r²SCAN+rVV10 predicts that CsSbCl4F2 [P4_2/m, no. 84] has a crystallographic density Dx of 2.78 g/cc.
DFT-r2SCAN gives benitoite-type CaKP3O9 (remark: signs depend on the cell's orientation) a r22 Pockels coefficient of -0.27 pm/V.
DFT-HSE06 predicts that Hg4BeTe5 [Cm, no. 8] has an E_form of -0.29 eV/atom.
DFT-r2SCAN predicts that W4B3 [C2/m] has an average atomic basin volume of tungsten from Bader analysis of 13.8 Å³ and an average atomic basin volume of boron from Bader analysis of 8.4 Å³.
r²SCAN+rVV10 with HSE06 band edges predicts that Pm-3m KMnF3(110) on Imma NiFe2O4(100) [spinel (110)] has an Ev(film) - Ev(substrate) of -0.35 eV and an Ec(film) - Ec(substrate) of 2.21 eV.
r²SCAN+rVV10 gives C15H8Cl2Fe2O7 [P-1] an average atomic basin volume of iron from Bader analysis of 9.0 Å³, an average atomic basin volume of hydrogen from Bader analysis of 6.2 Å³, an average atomic basin volume of carbon from Bader analysis of 9.4 Å³, an average atomic basin volume of oxygen from Bader analysis of 19.2 Å³ and an average atomic basin volume of chlorine from Bader analysis of 28.3 Å³.
r²SCAN+rVV10 gives Cr2GaMnTe6 [R3, no. 146] a nearest-neighbour Cr–Te distance of 2.72 Å, a nearest-neighbour Ga–Te distance of 2.73 Å and a nearest-neighbour Mn–Te distance of 2.74 Å.
DFT-HSE06 gives Ga6AsP5 [C222] (+1.6% uniaxial strain along [010], other dimensions held) a calculated lowest direct bandgap of 2.181 eV.
DFT-r2SCAN gives ZnRuCa [Imma, no. 74] a volume-normalised absorption cross-section of a small spherical particle in water over 400–700 nm of 18 μm²/μm³ and a volume-normalised absorption cross-section of a small spherical particle in water over 700–1350 nm of 5.5 μm²/μm³.
HSE06 with spin–orbit coupling predicts that BiSrO3 [C2/c, no. 15] has a ni(900 K) of 5.8e+16 cm⁻³.
DFT-r2SCAN gives Au3PtSc4 [Pmmm, no. 47] a L* (CIELAB colour) of 67, a colour parameter a* of 15, a CIE 1976 b* coordinate of 20 and a C* of 25.
r²SCAN+rVV10 gives KCuPuTe3 [Cmcm] an electron effective mass along a of 3.5 m_e and an electron effective mass along the c axis of 6.4 m_e.
DFT-r2SCAN gives YScP2O8 [I-4m2, no. 119] a bulk modulus B0 of 157 GPa.
DFT-r2SCAN gives SnCs2I6 [Fm-3m, no. 225] an E_form of -1.24 eV/atom.
DFT-PBEsol predicts that CsZn2I5 [C2] has a Debye temperature (elastic) of 92.33 K.
DFT-r2SCAN predicts that ZnAu4Y [C2/m, no. 12] has an average QTAIM charge of Y of 1.90 e, an average QTAIM charge of Au of -0.62 e and an average QTAIM charge of Zn of 0.56 e.